First-principles data

1. Ag4HgSi2S7 [Cc]: r2SCAN hole effective mass along the b axis 0.72 m_e, valence-band hole effective mass at an angle of 7° to c 1.2 m_e, hole eff. mass (7° from bc-plane normal) 9.0 m_e
2. K3Y2RhO6 [C2/m]: r2SCAN hole eff. mass (4° from bc-plane normal) 8.3 m_e, hole effective mass along the b axis 9.4 m_e, valence-band hole effective mass at an angle of 4° to c 11 m_e
3. TlZnBe3F9 [P-6c2]: r2SCAN hole effective mass mh* in the (001) plane 17 m_e, hole effective mass along the c axis 3.6 m_e
4. AgPdF4 [C2/c]: r2SCAN hole eff. mass (8° from bc-plane normal) 4.2 m_e, valence-band hole effective mass at an angle of 8° to c 13 m_e, hole effective mass along the b axis 26 m_e
5. Tl2Fe3S4 [Ibam]: r2SCAN hole effective mass along the b axis 3.7 m_e, hole effective mass along the c axis 6.5 m_e, hole effective mass along the a axis 12 m_e
6. K2Se [Pnma]: r2SCAN+rVV10 hole effective mass along the a axis 3.6 m_e, hole effective mass along the b axis 4.5 m_e, hole effective mass along the c axis 8.8 m_e
7. Na2SiN2 [Pbcn]: r2SCAN hole effective mass along the c axis 0.95 m_e, hole effective mass along the b axis 3.0 m_e, hole effective mass along the a axis 38 m_e
8. diarsenic triselenide (As2Se3) [R-3m]: r2SCAN+rVV10 hole effective mass mh* in the (001) plane 0.37 m_e, hole effective mass along the c axis 0.34 m_e
9. K2SnI2Br2 [C2/m]: r2SCAN+rVV10 valence-band hole effective mass at an angle of 5° to c 0.58 m_e, hole effective mass along the b axis 0.97 m_e, hole eff. mass (5° from bc-plane normal) 4.6 m_e
10. GdPS [Pnma]: r2SCAN hole effective mass along the b axis 1.8 m_e, hole effective mass along the a axis 1.8 m_e, hole effective mass along the c axis 2.4 m_e
11. BaRhF5 [C2/c]: r2SCAN hole effective mass along the c axis 4.4 m_e, effective mass of holes normal to the (100) plane 31 m_e, hole effective mass along the b axis 43 m_e
12. LiTl2SrBr5 [Cmc21]: r2SCAN+rVV10 hole effective mass along the a axis 0.40 m_e, hole effective mass along the c axis 1.0 m_e, hole effective mass along the b axis 48 m_e